First-principles data

monoclinic LiTi₂O₄ in C2/m by r2SCAN+U => electrons per atom (filled shells, Ti 3d) 2.1, band centre from the valence band top (filled shells, Ti 3d) -4.85 eV, electrons per atom (filled shells, O 2p) 5.0, band centre from the valence band top (filled shells, O 2p) -5.13 eV
Cu4WSe5 in P2/c by r2SCAN+rVV10 => density 6.57 g/cm³, energy above competing phases 51 meV/atom, cohesive energy 4.11 eV/atom, states at Fermi level 0.33 per eV per atom
monoclinic Au₄GaAl in P2₁/c by r2SCAN meta-GGA => volume 17.6 Å³ per atom
rhombohedral IGZO in R3m, potassium at an interstitial site (Kᵢ) by HSE06 hybrid DFT => transition level above valence band (+1/0) 3.00 eV, transition level below conduction band (+1/0) 0.03 eV
CoPd5 in R32 by r2SCAN meta-GGA => site moments (Co) 2.41 μB
Si-for-Ga substitution at the Au/GaAs interface, Au(001) on GaAs(001), 1.56×10¹⁴ per cm² by r2SCAN meta-GGA (remark: a lone dopant may differ; an idealized interface; this method failed its lab check on Si and Ge) => electron barrier 0.46 eV, hole barrier 0.50 eV
tetragonal La₂MnCo₃P₄ in P4̄m2, on the lattice of La2MnIr3P4 by DFT (PBEsol) => elastic constant C13 48.62 GPa, elastic constant C33 158.8 GPa, elastic constant C44 78.22 GPa, largest spin moment on one atom 2.992 μB, Poisson's ratio (Hill average) 0.212, longitudinal speed of sound in a polycrystal 5.081 km/s
triclinic C₂₀H₂₀AsF₆O₄S₁₂ in P1̄ by r2SCAN+rVV10 => states at the Fermi level per eV per atom of its element (F 2p) 0.00
rhombohedral LaIr₃Si₇ (112̄3) surface in R3̄c, terminated by Si over La, from the bulk band edges by HSE06 hybrid DFT => surface electron affinity 2.84 eV
CuMg5Cl12 in C2/m by r2SCAN+rVV10 => mean electron mass 23.00 electron masses
rhombohedral B₆Bi in R3̄m by r2SCAN meta-GGA => volume 10.8 Å³ per atom
InAs(110) (F4̄3m)/As₂Te₃(201) (C2/m) by r2SCAN+rVV10 => work of separation 0.29 J/m², shortest distance across 3.03 Å, interface dipole 0.34 eV
YScV2O8 in I-4, +1.5% biaxial strain in the (001) plane by r2SCAN meta-GGA => volume 11.3 Å³ per atom
cubic ErAuPb in F4̄3m by r2SCAN meta-GGA => bulk modulus 84 GPa
monoclinic Na₃LaNd₂Se₆ in C2/m by r2SCAN+rVV10 => energy of formation -1.98 eV per atom
Ca4Ag4Bi4Ge4(OH)3Se14Cl in P21/m by r2SCAN+rVV10 => exfoliation energy 32.1 meV/Å², depth of a free layer's highest filled level below the vacuum's 3.43 eV, net moment of a free layer 0 μB per nm², calculated excess of a free layer's least direct gap over its band gap 0.19 eV, calculated excess of a free layer's band gap over the crystal's 0.00 eV